First-principles data

Formula & Symmetry & System & Method & Remark & Result \\
\hline
Mo$_7$Ni & P2/m & - & BEEF-vdW & doubtful: it includes the strain energy of another functional's geometry & formation energy per atom 0.09 eV/atom \\
Rb$_2$LiSb & P6$_3$/mmc & temperature: 600, bands: hse06, carriers: holes, doping: 19 & strained cells' stresses (r2SCAN+rVV10) & - & P-wave modulus (AMSET input) 25 GPa \\
Zr$_2$TiInN & P4/mmm & - & DFT-r2SCAN & - & real relative permittivity (n² − k²) at 633 nm 8.2; imaginary part of the dielectric function at 633 nm 22 \\
YMoB$_3$ & P2$_1$/m & - & DFT-r2SCAN & - & ρλ along the worst axis 27.1 ×10⁻¹⁶ Ω m² \\
La2YGa & Cmcm & - & DFT-r2SCAN & - & gallium 4s occupation number per atom 1.2; mean energy of the filled gallium 4s states measured from the Fermi level -5.86 eV; gallium 4p occupation number per atom 2.2; mean energy of the filled gallium 4p states measured from the Fermi level -1.27 eV \\
LiSr$_2$Ge$_3$ & Fmmm & p-type carriers & r2SCAN + SOC & The undoped crystal's own electrons and holes change the coefficient by 10 μV/K or more up to 10²⁰ per cm³ at 300 K, up to 10²¹ at 600 K and up to 10²¹ at 900 K, and the second set's often at heavier doping and lower temperature too. Those values, of which some even have their sign reversed, hang on the overlap, and on giving electrons and holes the same relaxation time. r2SCAN can close a real gap. HSE06 gives these bands no gap & Seebeck coefficient at 900 K and a carrier concentration of 1e+18 cm⁻³ -28 uV/K; Seebeck coefficient at 900 K and a carrier concentration of 1e+19 cm⁻³ -28 uV/K; Seebeck coefficient at 900 K and a carrier concentration of 1e+20 cm⁻³ -24 uV/K; Seebeck coefficient at 900 K and a carrier concentration of 1e+21 cm⁻³ 11 uV/K \\
ScZr$_2$Zn$_6$ & - & (10$\bar{1}$0)-cut slab, ~13 Å slab cut parallel to {11-20} of the hexagonal parent structure, with In occupying the outermost Zn sites & DFT-PBEsol & - & DOS near E$_F$ (about ±0.2 eV) 0.819 states/eV per atom \\
rock salt TiN & - & neutral titanium vacancy (V$_{\mathrm{Ti}}$) & r2SCAN with the RPA's correction & - & vacancy formation energy for the most electropositive element with RPA correction 3.36 eV \\
LuBiC$_3$N$_6$ & R3 & under biaxial strain of +2% in the (0001) plane & DFT-r2SCAN & - & average volume per atom 16.7 Å³ per atom \\
TiVO$_3$ & R$\bar{3}$ & temperature: 300 & Boltzmann equation in r2SCAN & without scattering by spins & r2SCAN BTE lattice thermal conductivity at room temperature, averaged over x, y and z 14.85 W/mK; 300 K lattice thermal conductivity (LTC) in the lowest-κ direction from r2SCAN Boltzmann transport calculations 13.91 W/mK; ratio of maximum to minimum directional lattice thermal conductivity at room temperature from the Boltzmann transport equation with the r2SCAN functional 1.20 \\
V4Mo5 & C2/m & - & DFT-r2SCAN & - & C$_{44}$ 78.1 GPa; C$_{55}$ 86.2 GPa; C$_{66}$ 129 GPa; C$_{15}$ 19.8 GPa; C$_{25}$ 21.7 GPa; C$_{35}$ -37.2 GPa \\
SrPaCl$_6$ & R$\bar{3}$ & - & r2SCAN+rVV10 & - & crystallographic density D$_x$ 3.60 g/cm3; energy relative to competing phases 41 meV/atom; cohesion energy 4.58 eV/atom \\
C16H24MgN2O8 & P-1 & - & r2SCAN+rVV10 & - & principal EFG component V$_{zz}$ at the N site -8.54 ×10²¹ V/m²; electric field gradient asymmetry η at the nitrogen nucleus 0.29; size of the N NMR quadrupolar coupling C$_Q$ 4.22 MHz; N NQR frequency ν$_{NQR}$ (highest line) 3.47 MHz; principal EFG component V$_{zz}$ at the Mg site -0.86 ×10²¹ V/m²; electric field gradient asymmetry η at the magnesium nucleus 0.47 \\
Cu$_6$Al & R$\bar{3}$ & - & DFT-r2SCAN & - & optical absorption per unit volume of a small spherical particle in water between 400 and 700 nm 31 μm²/μm³; optical absorption per unit volume of a small spherical particle in water between 700 and 1350 nm 1.4 μm²/μm³ \\
TaV$_2$C$_3$ & P$\bar{6}$m2 & - & DFT-PBEsol & - & softest optical mode frequency at q = 0 (negative if unstable) 56.07 cm-1 \\
BaYZn3GaO7 & P63mc & - & DFT-r2SCAN & - & bulk modulus B$_0$ 129 GPa \\